Compound	Space group	System	Functional	Remark	Result
triclinic Cu<sub>3</sub>Na<sub>3</sub>P<sub>2</sub>S<sub>8</sub>	#1	-	r2SCAN	-	CBM effective mass 0.36 m_0
monoclinic calcium aluminum molybdenum oxide Ca<sub>2</sub>AlMoO<sub>6</sub>	#14	-	HSE06	-	largest unsigned sphere-projected magnetic moment among molybdenum sites 0.51 μB
orthorhombic neodymium manganese oxide NdMn<sub>2</sub>O<sub>5</sub>	#55	-	HSE06	4f levels left out	calculated minimum direct energy gap 3.14 eV
TiV2C2	Immm	-	optB86b-vdW	doubtful: it includes the strain energy of another functional's geometry	ΔH<sub>f</sub> -0.71 eV atom⁻¹
Ti2VPt9	P4/mmm	-	r2SCAN	-	ΔH<sub>f</sub> -0.79 eV atom⁻¹
triclinic C<sub>20</sub>H<sub>44</sub>N<sub>4</sub>NiO<sub>4</sub>P<sub>2</sub>S<sub>4</sub>	#2	-	r2SCAN+rVV10	-	mean net atomic charge of N from Bader analysis -1.49 e; mean net atomic charge of H from Bader analysis 0.05 e; mean net atomic charge of Ni from Bader analysis 0.74 e; mean net atomic charge of C from Bader analysis 0.22 e; mean net atomic charge of P from Bader analysis 3.33 e; mean net atomic charge of O from Bader analysis -1.36 e
cubic intermetallic ScTiCoIr	#216	-	r2SCAN	-	magnetization 0.19 T; spin polarisation at the Fermi level 72 %
2H-tin(IV) sulfide	#164	-	r2SCAN + spin-orbit coupling	-	n<sub>i</sub>(900 K) 9.2e+15 per cm³
tetragonal intermetallic VFe<sub>2</sub>Zn	#123	-	r2SCAN	-	V-3d N(E<sub>F</sub>) per eV per V atom 0.20; Fe-3d N(E<sub>F</sub>) per eV per Fe atom 0.80; Zn-3d N(E<sub>F</sub>) per eV per Zn atom 0.014
tetragonal barium silver gold arsenide Ba<sub>2</sub>AgAu<sub>3</sub>As<sub>4</sub>	#115	-	r2SCAN	-	calculated band-gap energy 0.00 eV
fcc Ni(100) covered by cubic MgAl<sub>2</sub>O<sub>4</sub>(100)	-	-	r2SCAN+rVV10	this method missed its lab check	out-of-plane static dielectric constant of the film 7.97
orthorhombic lanthanum zinc silicide LaZnSi	#47	-	r2SCAN	-	bare intraband plasma frequency ħω_p 3.13 eV; minimum principal-axis bare plasma energy ħω_p,min 2.86 eV; lowest bulk plasmon energy 13.37 eV; fraction of incident sunlight absorbed by an opaque specimen 51 %; visible light transmission (VLT) through a 10 nm film 28 %; spectral width of the indefinite-permittivity range 0.00 eV
monoclinic dysprosium phosphide DyP<sub>5</sub> (10-1)	#11	terminated by 2 P over DyP<sub>2</sub>, from the bulk band edges	HSE06	4f levels left out	surface electron affinity 5.40 eV
orthorhombic chromium cobalt boride CrCo<sub>2</sub>B<sub>4</sub>	#71	-	HISS	-	D(E) averaged from about 0.2 eV below to about 0.2 eV above E<sub>F</sub> 0.119 states/eV per atom
TiNb3C2As2	P3m1	-	r2SCAN	-	absorptive part of the interband relative permittivity at 0.5 eV 34; absorptive part of the interband relative permittivity at 0.75 eV 28; absorptive part of the interband relative permittivity at 1 eV 34; absorptive part of the interband relative permittivity at 1.25 eV 33; absorptive part of the interband relative permittivity at 1.5 eV 30; absorptive part of the interband relative permittivity at 2 eV 21
MgRhIn5	P4/mmm	-	r2SCAN	-	absorptive part of the interband relative permittivity at 3 eV 11; absorptive part of the interband relative permittivity at 5 eV 3.7